Calculated properties

Formula & Space group & Case & Functional & Result & measured \\
\hline
V6C5 & P3112, #151 & - & PBEsol & plasma frequency along the a axis 2.4 eV; plasma frequency ω_p along c 1.7 eV & - \\
Ta6WMo & Fmmm, #69 & - & PBEsol+DMFT & maximum PM-phase persistent d-shell moment 0.104 μ_B; largest instantaneous d-shell magnetic moment 1.722 μ_B; mass enhancement m*/m 1.015 & - \\
Sc5O & C2/c, #15 & - & r2SCAN & EFG V_zz (O) 1.25 ×10²¹ V/m²; EFG asymmetry parameter η at the O site 0.88; O quadrupolar coupling constant C_Q (absolute value) 0.774 MHz; highest nuclear quadrupole resonance frequency of oxygen 0.209 MHz & - \\
BaSrAu3 & Cmcm & - & the bands' velocities (r2SCAN, with PBEsol's spin-orbit correction) & plasma frequency ω_p (r²SCAN, with any spin-orbit correction) 3.38 eV & - \\
TeO2 & P212121 & - & rev-vdW-DF2 & ΔH_f -1.10 eV/atom & TeO2 (P41212): formation enthalpy = -77.69 kcal/mol (298 K) \\
Cu2BeGeS4 & I-42m, #121 & - & r2SCAN & conduction-band density-of-states effective mass 0.79 m_e; effective DOS N_c (T = 300 K) 1.8e+19 per cm³; CB1–CB2 separation 1.13 eV; valence-band hole effective mass 0.74 m_e; valence-band density-of-states effective mass 1.5 m_e; effective density of states in the valence band at 300 K 4.8e+19 per cm³ & - \\
BaNiCuSi & P63mc & - & r2SCAN & volume-specific absorption cross-section σ_abs/V of a small sphere in H₂O (400–700 nm) 30 μm²/μm³; volume-specific absorption cross-section σ_abs/V of a small sphere in H₂O (700–1350 nm) 6.2 μm²/μm³ & - \\
ZrOTe & P4/nmm, #129 & 600 K & r2SCAN+rVV10 & median velocity of phonons carrying heat along the worst-conducting direction 1.6 km/s; median lifetime of phonons carrying heat along the worst-conducting direction 91 ps & - \\